DFT results

With r²SCAN+rVV10 with HSE06 band edges, we obtain for a cubic Cu (100) contact to tetragonal CaHBr (001) (remark: this method failed a lab check: a barrier's change between two metals on one substrate) an electron barrier height of 1.43 eV and a hole barrier height of 3.73 eV.
Calculations on a Gd contact on InAs (100) with r²SCAN with HSE06 band edges (remark: this method failed a lab check: a barrier's change between two contacts on one III–V crystal; this method failed a lab check: a barrier's change between two nitrides or other such compounds on Si or Ge; 4f levels left out) yield an electron barrier height of -0.67 eV and a hole barrier height of 0.92 eV.
With r²SCAN+rVV10 with HSE06 band edges, we obtain for an orthorhombic LaRh (111) contact to tetragonal YVO4 (110) (remark: this method failed a lab check: a barrier's change between two metals on one substrate) an electron barrier height of 0.314 eV and a hole barrier height of 4.14 eV.
With r²SCAN with HSE06 band edges, we obtain for a Ni3Si contact on Si (111), with segregated N (remark: this method failed its lab check) an electron barrier height of 0.59 eV and a hole barrier height of 0.53 eV.
With r²SCAN+rVV10 with HSE06 band edges, we obtain for a hexagonal Cd (0001) contact to cubic BAs (111)B, fit 2 (remark: this method failed a lab check: a barrier's change between two metals on one substrate) an electron barrier height of 1.64 eV and a hole barrier height of 0.111 eV.
Calculations on a trigonal Ta2N (10-10) contact to orthorhombic MgNb2O6 (110) with r²SCAN+rVV10 with HSE06 band edges (remark: this method failed a lab check: a barrier's change between two metals on one substrate) yield an electron barrier height of 0.62 eV and a hole barrier height of 4.56 eV.
With r²SCAN+rVV10 with HSE06 band edges, we obtain for RuAl (110) bonded to Al2O3 (100) (β-gallia type) an electron barrier height of 2.73 eV.
With r²SCAN+rVV10 with HSE06 band edges, we obtain for Ce (111) bonded to Pb-terminated tetragonal perovskite-type PbTiO3 (100) an electron barrier height of 0.70 eV.
With r²SCAN+rVV10 with HSE06 band edges, we obtain for Bi (0001) bonded to antifluorite-type Li2O (110) an electron barrier height of 4.08 eV.
Calculations on Cd (0001) bonded to berlinite-type GaPO4 (01−12) with r²SCAN+rVV10 with HSE06 band edges yield an electron barrier height of 2.35 eV.
With r²SCAN+rVV10 with HSE06 band edges, we obtain for monolayer ZrS2 on RuO2(110) (remark: this method failed a lab check: a barrier's change between two contacts, against spectra) an electron barrier height of 0.541 eV and a hole barrier height of 1.445 eV.
Calculations on a Ti2N contact on Si (110) with r²SCAN with HSE06 band edges (remark: this method failed its lab check) yield an electron barrier height of 0.48 eV and a hole barrier height of 0.64 eV.
Calculations on I4/mcm Nb5Ge3(101) on R-3m LiCoO2(0001) with r²SCAN+rVV10 with HSE06 band edges (remark: this method failed a lab check: a barrier's change between two metals on one substrate) yield an electron barrier height of 0.91 eV and a hole barrier height of 3.34 eV.
With DFT (r2SCAN), we obtain for Mg in place of Ga at the interface of Pt(110) on β-Ga2O3(100) (1.89×10¹⁴ per cm²) (remark: a lone dopant may differ; an idealized interface; this method failed its lab check on Si and Ge) an n-type SBH of 1.28 eV and a φB,p of 1.74 eV.
Calculations on a cubic Co2MnAl (100) contact to tetragonal Ba2ZrO4 (001) with r²SCAN+rVV10 with HSE06 band edges (remark: this method failed a lab check: a barrier's change between two metals on one substrate) yield an electron barrier height of 1.06 eV and a hole barrier height of 3.55 eV.
With r²SCAN+rVV10 with HSE06 band edges, we obtain for a hexagonal NbSi2 (10-10) contact to cubic Cu3VSe4 (110) (remark: this method failed a lab check: a barrier's change between two metals on one substrate) an electron barrier height of 0.77 eV and a hole barrier height of 0.93 eV.
With r²SCAN+rVV10 with HSE06 band edges, we obtain for Fe (110) bonded to wurtzite-type ZnO (10−10) an electron barrier height of -0.0826 eV.
Calculations on a cubic Al (110) contact to orthorhombic Bi2S3 (100) with r²SCAN+rVV10 with HSE06 band edges (remark: this method failed a lab check: a barrier's change between two metals on one substrate) yield an electron barrier height of -0.324 eV and a hole barrier height of 1.95 eV.
With r²SCAN+rVV10 with HSE06 band edges, we obtain for P-6m2 WC(10-10) on Ia-3 In2O3(110) (remark: this method failed a lab check: a barrier's change between two metals on one substrate) an electron barrier height of -0.30 eV and a hole barrier height of 2.91 eV.
Calculations on an orthorhombic FeB (110) contact to rhombohedral RbYS2 (10-14) with r²SCAN+rVV10 with HSE06 band edges (remark: this method failed a lab check: a barrier's change between two metals on one substrate) yield an electron barrier height of 1.29 eV and a hole barrier height of 1.93 eV.
With r²SCAN+rVV10 with HSE06 band edges, we obtain for Fm-3m NdSe(100) on Pnma LaYO3(001) (remark: this method failed a lab check: a barrier's change between two metals on one substrate; 4f levels left out) an electron barrier height of 2.80 eV and a hole barrier height of 3.56 eV.
With r²SCAN+rVV10 with HSE06 band edges, we obtain for a cubic Au (110) contact to cubic Cs2PtCl6 (110) (remark: this method failed a lab check: a barrier's change between two metals on one substrate) an electron barrier height of 0.552 eV and a hole barrier height of 2.60 eV.
Calculations on an Er contact on BeTe (110) with r²SCAN with HSE06 band edges (remark: this method failed a lab check: a barrier's change between two contacts on one III–V crystal; this method failed a lab check: a barrier's change between two nitrides or other such compounds on Si or Ge; 4f levels left out) yield an electron barrier height of 0.81 eV and a hole barrier height of 1.59 eV.
Calculations on NiGe(101)/Ge(111) interface with N substituted for Ge (impurity sheet density 1.79×10¹⁴ cm⁻²) with DFT (r2SCAN) (remark: another sort of site lies lower; the Fermi level reaches a band edge; an idealized interface; this method failed its lab check) yield an n-type SBH of 0.34 eV and a φB,p of 0.02 eV.